DFT results

compound & symmetry & case & functional & electronic density of states near the Fermi level (within about 0.4 eV) [states/eV per atom] \\
\hline
orthorhombic platinum silicide & Pnma & Sn_Pt center, 1 out of 16 & AM05 & 0.304 \\
rhombohedral Pd3Se2 & R3 & P_Se center, 1 out of 14 & optB88-vdW & 0.422 \\
trigonal TaSn4S7Se3 & P3m1 & neutral v_Se center (site 2 of 3), periodic cell with 45 atoms & rVV10 & 0.230 \\
monoclinic HfSnS2Se2 & P2/m & - & r2SCAN+D3(BJ) & 0.168 \\